Ca2ZnF8 [P-1] by r2SCAN meta-GGA -> average QTAIM atomic volume of Ca 11.5 Å3, average QTAIM atomic volume of Zn 8.2 Å3, average QTAIM atomic volume of F 14.4 Å3
Zr2CoZn3 [R-3m] by r2SCAN meta-GGA -> average QTAIM atomic volume of Zr 16.1 Å3, average QTAIM atomic volume of Co 16.3 Å3, average QTAIM atomic volume of Zn 15.8 Å3
NiPdPtAl [Pmmm] by r2SCAN meta-GGA -> average QTAIM atomic volume of Ni 11.2 Å3, average QTAIM atomic volume of Pd 16.8 Å3, average QTAIM atomic volume of Pt 20.4 Å3, average QTAIM atomic volume of Al 5.5 Å3
Li3Ce2PaS6 [C2/m] by r2SCAN meta-GGA -> average QTAIM atomic volume of Li 4.1 Å3, average QTAIM atomic volume of Ce 20.6 Å3, average QTAIM atomic volume of Pa 20.5 Å3, average QTAIM atomic volume of S 31.9 Å3